First-principles data

Calculations on orthorhombic K$_{3}$TlTe$_{2}$ (potassium thallium telluride) [Ibam] with r²SCAN+rVV10 yield a Bader volume averaged over K sites of 24.6 Å3, a Bader volume averaged over Tl sites of 35.8 Å3 and a Bader volume averaged over Te sites of 62.2 Å3.
With DFT-r2SCAN, we obtain for tetragonal La$_{2}$NiRuB$_{2}$N$_{2}$ [P$\bar{4}$m2] a Bader volume averaged over La sites of 18.8 Å3, a Bader volume averaged over Ni sites of 12.1 Å3, a Bader volume averaged over Ru sites of 16.2 Å3, a Bader volume averaged over B sites of 6.3 Å3 and a Bader volume averaged over N sites of 14.6 Å3.
With r²SCAN+rVV10, we obtain for triclinic C$_{6}$H$_{14}$ClGdN$_{10}$O$_{7}$ [P$\bar{1}$] a Bader volume averaged over Gd sites of 13.8 Å3, a Bader volume averaged over C sites of 6.0 Å3, a Bader volume averaged over O sites of 16.0 Å3, a Bader volume averaged over N sites of 13.3 Å3, a Bader volume averaged over H sites of 3.4 Å3 and a Bader volume averaged over Cl sites of 33.0 Å3.
Calculations on LaZn2Al2 [I4/mmm] with DFT-r2SCAN yield a Bader volume averaged over La sites of 23.4 Å3, a Bader volume averaged over Zn sites of 21.8 Å3 and a Bader volume averaged over Al sites of 16.8 Å3.